crystal  space group  functional  remark  result
C4O6  P21/c  rVV10  -  unit cell volume (20 atoms) 222.8 Å³
Bi3Pd4Sr2Sb  P-4m2  r²SCAN+rVV10  -  unit cell volume 246.9 Å³; number of atoms in the cell 10; volume per atom 24.69 Å³
TlSe  I4/mcm  r2SCAN meta-GGA  -  unit cell volume 893.1 Å³; number of formula units Z 16
Co4NiAg3  Cmmm  GGA-PBEsol  -  unit cell volume (16 atoms) 204.8 Å³
Gd6Ni2Sn  Immm  r2SCAN meta-GGA  -  unit cell volume 941.4 Å³; number of formula units Z 4
Sn5Ge3  Cm  GFN1-xTB (tight binding)  -  unit cell volume (16 atoms) 473.7 Å³
Li3RbCsBr5  Cm  r2SCAN meta-GGA  -  unit cell volume 605.4 Å³; number of formula units Z 2
AlCuMo  I4mm  r2SCAN meta-GGA  -  unit cell volume 83.14 Å³; number of formula units Z 2; volume per atom 13.86 Å³
full-Heusler GaZrNi2  -  r²SCAN+rVV10  -  unit cell volume (16 atoms) 220.6 Å³
Al3In2AsP4  R3m  r2SCAN meta-GGA  -  unit cell volume (hexagonal axes, 30 atoms) 689.7 Å³
Pt3PdGeSi3  R3m  GGA-PBEsol  -  unit cell volume (hexagonal axes, 24 atoms) 358.3 Å³
Bi2SrS4  R-3m  DFT-LDA  -  unit cell volume (hexagonal axes) 527.6 Å³; number of formula units Z 3; volume per atom 25.13 Å³
AlWGe  I4mm  PET-OMAD-S (machine-learned potential)  -  unit cell volume 89.10 Å³; number of formula units Z 2
SnIrLa2  P2_1/m  r2SCAN meta-GGA  -  unit cell volume (Z = 2) 231.2 Å³
RhAlO3  R3c  HSE06 hybrid DFT  -  unit cell volume (hexagonal axes) 283.8 Å³; number of atoms in the cell 30
RhNaSe2  R-3m  MACE-MPA-0 (machine-learned potential)  -  unit cell volume (hexagonal axes, Z = 3) 253.6 Å³
AuMgCsSeS  C2/m  r2SCAN meta-GGA  -  unit cell volume (20 atoms) 577.8 Å³
SiGeS4  P2_1  rVV10  -  unit cell volume 286.7 Å³; number of formula units Z 2
In3GaAs3Bi  R3m  PET-OMat-S (machine-learned potential)  -  unit cell volume (hexagonal axes, Z = 3) 734.1 Å³; volume per atom 30.59 Å³
La2Sb  I4/mmm  PET-MAD-S 1.6 (machine-learned potential)  -  unit cell volume 393.9 Å³; number of formula units Z 4; volume per atom 32.83 Å³
Ni6Pt2Fe6CoV  Cm  r2SCAN meta-GGA  doubtful  unit cell volume (Z = 2) 382.4 Å³; volume per atom 11.95 Å³
Cs2O  Pnnm  r2SCAN meta-GGA  -  unit cell volume 197.9 Å³; number of atoms in the cell 6
zincblende InSb  F-43m  HSE06 hybrid DFT  -  unit cell volume (8 atoms) 280.6 Å³; volume per atom 35.07 Å³
CuIr3  P-6m2  GGA-PBE  -  unit cell volume (4 atoms) 56.23 Å³